First-principles data

Q: What does r2SCAN+rVV10 give for Ni₃Sb [P6₃/mmc]?
A: The conventional cell volume (Z = 2) is 99.38 Å³.

Q: What does r2SCAN+rVV10 give for BiTa2S7 [I4/mcm]?
A: The volume of the conventional unit cell (40 atoms) is 733.6 Å³ and the volume per atom is 18.34 Å³.

Task: estimate the GGA-PBEsol result for Y₃Ni₂Ag₃ [P-62m].
Answer: unit-cell volume 156.7 Å³ and number of atoms in the cell 8

Q: What does PET-MAD-S 1.6 (machine-learned potential) give for La₃Ag [P6₃/mmc] (remark: doubtful: it relaxed to a cell whose proportions differ from the given one's by over 8%)?
A: The unit-cell volume is 236.6 Å³ and the number of atoms in the cell is 8.

Q: What does CHGNet 0.3.0 (machine-learned potential) give for BaPd₅ [P6/mmm]?
A: The volume of the conventional unit cell is 120.6 Å³, the number of atoms in the cell is 6 and the volume per atom is 20.10 Å³.

Q: What does r²SCAN give for Mn₆FeGe₂ [P4₂/mnm]?
A: The volume of the unit cell (Z = 2) is 246.6 Å³ and the volume per atom is 13.70 Å³.

Task: estimate the HSE result for NbCo [P4/mmm].
Answer: unit cell volume 27.28 Å³ and number of formula units Z 1

Q: What does GGA-PBE give for LuAu4Al4 [P4/mmm]?
A: The volume of the unit cell is 165.1 Å³, the number of atoms in the cell is 9 and the volume per atom is 18.34 Å³.

Task: estimate the SevenNet-0 (machine-learned potential) result for MnPt2Ga [P4/mmm] (remark: not the ground state).
Answer: cell volume 60.39 Å³ and number of atoms in the cell 4

Task: estimate the EAM (force field) result for Pd₃Ni₅ [Cmmm].
Answer: unit cell volume (Z = 2) 201.6 Å³ and volume per atom 12.60 Å³

Q: What does MACE-MPA-0 (machine-learned potential) give for Mg₃N [P6₃22]?
A: The unit-cell volume (Z = 2) is 124.8 Å³.

Task: estimate the GGA-PBE result for Sm2Cr3Ge5 [C2/c].
Answer: unit-cell volume 732.8 Å³, number of formula units Z 4 and volume per atom 18.32 Å³

Q: What does GGA-PBE give for Hf₂TiSiO₈ [Cmm2]?
A: The conventional cell volume (Z = 2) is 264.7 Å³ and the volume per atom is 11.03 Å³.

Q: What does r²SCAN give for KLi2P2 [I4/mmm]?
A: The cell volume (Z = 2) is 194.6 Å³.

Q: What does SevenNet-0 (machine-learned potential) give for CdPbO₃ [R-3]?
A: The cell volume V (hexagonal axes) is 441.9 Å³ and the number of atoms in the cell is 30.

Task: estimate the GGA-PBEsol result for ScAgZn₂ [Fm-3m].
Answer: unit-cell volume 255.6 Å³, number of atoms in the cell 16 and volume per atom 15.97 Å³

Task: estimate the SevenNet-0+D3(BJ) (machine-learned potential) result for Mg₂Zn₃O₅ [R3m].
Answer: unit cell volume (hexagonal axes) 362.2 Å³ and number of formula units Z 3

Q: What does revTPSS give for TiC [P6₃/mmc]?
A: The unit-cell volume (4 atoms) is 48.21 Å³.

Q: What does r²SCAN give for AuScTe [P4/nmm]?
A: The conventional cell volume (Z = 2) is 136.6 Å³.

Q: What does r²SCAN give for Nb₂Pt [P4/nmm]?
A: The cell volume V (6 atoms) is 103.3 Å³ and the volume per atom is 17.22 Å³.

Task: estimate the LDA result for Ti₂N₂O [Cmc2₁].
Answer: unit cell volume 318.9 Å³ and number of formula units Z 4

Task: estimate the r²SCAN result for Sc2ZrN3 [C2/m].
Answer: unit-cell volume (24 atoms) 278.2 Å³ and volume per atom 11.59 Å³

Task: estimate the GGA-PBEsol result for Lu₂Mn₃NiSi₄ [C222].
Answer: unit cell volume 289.2 Å³ and number of formula units Z 2

Q: What does r²SCAN give for Ni₃PdPt₃ [R-3]?
A: The cell volume (hexagonal axes, Z = 6) is 565.3 Å³.